* BaTe$_4$O$_9$ (space group No. 15): HSE06 unit-cell volume (Z = 8) 1958 Å³
* CuBi (space group No. 147): optB86b-vdW unit-cell volume 468.0 Å³, number of formula units Z 10
* HfZrNb$_2$W$_2$ (space group No. 51): LDA unit-cell volume 219.0 Å³, number of formula units Z 2
* B20 RuGe (space group P213): LDA unit-cell volume (Z = 4) 110.5 Å³
* Co$_3$Ag$_2$Ni$_3$ (space group No. 156): HSE06 unit-cell volume (8 atoms) 106.6 Å³, volume per atom 13.33 Å³
* Ag$_4$Cu (space group No. 129): r²SCAN unit-cell volume 161.5 Å³, number of formula units Z 2
* NbAg$_2$ (space group No. 191): r2SCAN+D3(BJ)+SOC unit-cell volume 50.36 Å³, number of atoms in the cell 3, volume per atom 16.79 Å³
* fluorite CdF2 (space group Fm-3m): MACE-MPA-0 (a learned potential that was trained on PBE), at its own relaxed structure and not DFT's unit-cell volume 165.7 Å³, number of atoms in the cell 12
* ZnMoF$_6$ (space group No. 139): r²SCAN unit-cell volume 250.2 Å³, number of atoms in the cell 16, volume per atom 15.64 Å³
* CoNi$_2$Fe$_3$ (space group No. 156): PBEsol unit-cell volume (6 atoms) 65.17 Å³
* Sc$_2$TaC$_3$ (space group No. 71): r²SCAN unit-cell volume 143.4 Å³, number of atoms in the cell 12
* Tl$_2$HSBr (space group No. 11): r2SCAN+rVV10 unit-cell volume (10 atoms) 258.7 Å³
* Zr2AlSb2 (space group P-4c2): r2SCAN+rVV10 unit-cell volume 498.4 Å³, number of atoms in the cell 20
* schiavinatoite (NbBO$_4$): r2SCAN+rVV10 unit-cell volume 211.7 Å³, number of formula units Z 4
* Ga$_3$AlN$_3$P (space group No. 156): PET-MAD-S 1.6 (machine-learned potential) unit-cell volume (Z = 1) 105.2 Å³
* Sb$_3$O$_4$F (space group No. 14): r2SCAN+rVV10 unit-cell volume 552.6 Å³, number of formula units Z 4
* Ta$_2$Se (space group No. 129): rVV10 unit-cell volume 118.6 Å³, number of formula units Z 2
* L12 Pt$_3$Sn (space group No. 221): LAK unit-cell volume 68.16 Å³, number of atoms in the cell 4, volume per atom 17.04 Å³
* Hf$_4$S$_3$Se$_5$ (space group No. 8): MACE-MPA-0+D3(BJ) (machine-learned potential) unit-cell volume 551.7 Å³, number of formula units Z 2
* Ba$_3$RuP$_3$ (space group No. 1): r²SCAN unit-cell volume (56 atoms) 1578 Å³
* barium metaniobate (BaNb$_2$O$_6$) (space group No. 51): PBEsol unit-cell volume 250.1 Å³, number of atoms in the cell 18
* NbW3Si8 (space group C2/m): PBEsol unit-cell volume (Z = 2) 328.0 Å³
* U$_4$Tc$_7$Ge$_6$ (space group No. 229): r²SCAN unit-cell volume (Z = 2) 576.0 Å³
* Al$_4$PSb$_2$As (space group No. 25): PET-MAD-S 1.6 (machine-learned potential) unit-cell volume (8 atoms) 203.3 Å³, volume per atom 25.41 Å³